{"compound": "α-molybdenum(III) chloride", "space_group": "C2/m", "method": "r2SCAN+U+rVV10", "calculated bandgap energy [eV]": 3.70}
{"compound": "dimanganese trioxide (Mn2O3)", "space_group": "Cc", "method": "r2SCAN+U+rVV10", "ρ_calc [g/cm3]": 5.11, "decomposition energy ΔEd (compound minus competing phases) [meV/atom]": 47, "experimental value": "Mn2O3 (Ia-3): density 4.81 g/cm³ (given as specific gravity)"}
{"compound": "Na2SiN2", "space_group": "Ibam", "method": "r2SCAN, harmonic", "min ω_opt(Γ) (r2SCAN, < 0 if imaginary) [cm^-1]": 54, "highest Γ-point phonon frequency without LO-TO splitting (r2SCAN) [cm^-1]": 891, "r2SCAN minimum phonon frequency ω_min over cell-doubling modes (< 0 if imaginary) [cm^-1]": -28, "largest-magnitude imaginary frequency in the r2SCAN phonon spectrum (shown as negative, 0 if none) [cm^-1]": -28, "max. phonon freq. (r2SCAN) [cm^-1]": 918}
{"compound": "CuAu-I Al0.5Ga0.5As", "method": "PBE", "formation energy referenced to the F-43m phases of GaAs and AlAs [meV/atom]": 2.974}